At the DFT-r2SCAN level, MnNiF4 (P-4m2) shows a total magnetic moment of 0.00 μB per formula unit. According to r2SCAN+rVV10, TlBa2Ta3O10 (P4/mmm) has a total magnetic moment of 0.00 μB per formula unit.